According to r2SCAN, Sc2Te3 in R-3c has a computed energy gap of 0.7 eV.

According to r2SCAN+rVV10 with HSE06 band edges, a film of InSb(110) on PbZrO₃(100) has a VBO (InSb − PbZrO₃) of 1.48 eV and a CBO (InSb − PbZrO₃) of -1.97 eV.